Calculated properties

r2SCAN+rVV10 run on Ag2Ga2Te3S (space group C2), at 300 K finished: frequency at 50% cumulative lattice thermal conductivity = 26 cm-1, frequency at 90% cumulative lattice thermal conductivity = 83 cm-1
r2SCAN+rVV10 run on MgSrBaSb₂ (space group Cmc2₁, no. 36), temperature: 300 K finished: frequency at 50% cumulative lattice thermal conductivity = 36 cm-1, frequency at 90% cumulative lattice thermal conductivity = 87 cm-1
r2SCAN+rVV10 run on Cd₂Ge₂As₃P (space group C2, no. 5), temperature: 300 K finished: frequency at 50% cumulative lattice thermal conductivity = 28 cm-1, frequency at 90% cumulative lattice thermal conductivity = 86 cm-1
r2SCAN+U run on HfPtNiO₆ (space group P4₂nm, no. 102), temperature: 300 K finished: frequency at 50% cumulative lattice thermal conductivity = 58 cm-1, frequency at 90% cumulative lattice thermal conductivity = 157 cm-1
r2SCAN+rVV10 run on Ga₂TeSeS (space group Cc, no. 9), temperature: 300 K finished: frequency at 50% cumulative lattice thermal conductivity = 28 cm-1, frequency at 90% cumulative lattice thermal conductivity = 79 cm-1
r2SCAN run on Ce3AgGeS7 (space group P63), at 600 K finished: frequency at 50% cumulative lattice thermal conductivity = 41 cm-1, frequency at 90% cumulative lattice thermal conductivity = 90 cm-1
r2SCAN+rVV10 run on MgCaSrSbAs (space group Cmc2₁, no. 36), temperature: 300 K finished: frequency at 50% cumulative lattice thermal conductivity = 44 cm-1, frequency at 90% cumulative lattice thermal conductivity = 99 cm-1
r2SCAN run on Ge₃P₄ (space group P4̄3m, no. 215), temperature: 600 K finished: frequency at 50% cumulative lattice thermal conductivity = 77 cm-1, frequency at 90% cumulative lattice thermal conductivity = 138 cm-1